First-principles data

formula; symmetry; theory; mean Bader charge on lanthanum atoms [e]; mean Bader charge on indium atoms [e]; mean Bader charge on antimony atoms [e]
LaInSb2; P4/mmm; r²SCAN+rVV10; 1.44; 0.06; -0.75